First-principles data

When interstitial O in ZrPdAu (Pnma) is calculated with r2SCAN meta-GGA, the binding energy of one added O atom is 2.03 eV, the volume that one added O atom takes up is 10.1 Å³ and the change of the cell's net moment with one O atom added is 0.00 μB.
When interstitial O in KNdCuO3 (C2/m) is calculated with r2SCAN meta-GGA (remark: 4f moments left out), the binding energy of one added O atom is 0.13 eV, the volume that one added O atom takes up is 7.9 Å³, the change of the cell's net moment with one O atom added is 2 μB and the size of the change of volume on adding one O atom is 7.9 Å³.
When an O_i center in Rb5GdO4 (P21/m, monoclinic) is calculated with r2SCAN meta-GGA, the binding energy of one added O atom is 0.76 eV, the volume that one added O atom takes up is 19.2 Å³ and the change of the cell's net moment with one O atom added is 0.00 μB.